DFT results

- bixbyite In2O3 (Ia-3), Ag interstitial: a hydrogen-like model (on r2SCAN's band mass) (remark: a hydrogen-like estimate) donor transition level below the conduction band minimum 0.03 eV
- L21 Co2VAl(1 0 0), 2 Co termination above VAl: r²SCAN work function Φ 4.2 eV
- CuBSe2(101) covered by MgO(100), coincidence cell 2: r2SCAN+rVV10 ideal work of separation (W_sep) 0.500 J m-2, shortest interatomic distance across the interface 2.04 angstrom, interface dipole barrier -1.35 eV
- AlGeO3 (P-31m), gap: HSE06, wavelength: 193, thickness: 500: r2SCAN with independent particles and HSE06's gap variation of the optical absorption onset with polarisation 0.81 eV, α(193 nm) 31.07 per μm, maximum theoretical power conversion efficiency (PCE) of a solar absorber layer 500 nm thick 0.0 %, IPA optical dielectric constant 3.18, Abbe number 42.5
- aluminum telluride Al2Te3 (Cc): r2SCAN+rVV10 shear modulus of elasticity 19.5 GPa, tensile modulus 48.2 GPa, Poisson's ratio ν 0.24, density ρ 4.57 g/cm³, bulk modulus under hydrostatic loading 30.3 GPa, A^U 0.92 [measured: Al2Te3 (defect wurtzite): density = 4.5 g/cm³]
- HfNi9Al2 (P4/mmm): r²SCAN magnetic moment 0.1 μ_B/atom
- scandium hafnium nitride ScHf2N3 (Immm): r2SCAN, for the best-conducting or the mean polarisation energy ħω_pl of the lowest plasma resonance (highest-conductivity or mean polarisation) 2.85 eV
- hafnium nickel phosphide Hf2NiP (P21/m): r²SCAN 44 component of the elastic stiffness tensor in Voigt notation 130 GPa, 55 component of the elastic stiffness tensor in Voigt notation 96.3 GPa, 66 component of the elastic stiffness tensor in Voigt notation 115 GPa, 15 component of the elastic stiffness tensor in Voigt notation -5.2 GPa, 25 component of the elastic stiffness tensor in Voigt notation 4.3 GPa, 35 component of the elastic stiffness tensor in Voigt notation -13.8 GPa
- ScNi4 (C2/m): r²SCAN average QTAIM atomic volume of Sc 10.3 Å³, average QTAIM atomic volume of Ni 13.0 Å³
- Mn4Fe8GeSi3 (R-3m): r²SCAN resistivity–mean free path product along the worst axis 204 ×10⁻¹⁶ Ω m²
- intermetallic Cr2Al3(0 0 1) (P4132), 6.5-Å-thick slab: r²SCAN (remark: doubtful) D(E) averaged from about 0.2 eV below to about 0.2 eV above E_F 0.560 states/eV per atom, spin polarization P close to the Fermi level -4.65 %, max. atomic spin moment m_s 3.091 μ_B
- InGaSb (31.25% In)–In0.25Al0.75As0.5Sb0.5 heterointerface, coherently strained to (001)-oriented In0.125Al0.875Sb: HSE06+SOC ΔE_c (In0.25Al0.75As0.5Sb0.5 relative to In0.3125Ga0.6875Sb) 0.391 eV, ΔE_v (In0.3125Ga0.6875Sb relative to In0.25Al0.75As0.5Sb0.5) 0.508 eV, calculated E_g(In0.3125Ga0.6875Sb) 0.299 eV, calculated E_g(In0.25Al0.75As0.5Sb0.5) 1.20 eV